DFT results

F on S's site in rock-salt SrS in Fm-3m was studied in DD-RSH-CAM, where its (0/+) donor level above the valence band equals 4.22 eV and its (0/+) donor level below the conduction band equals 0.05 eV.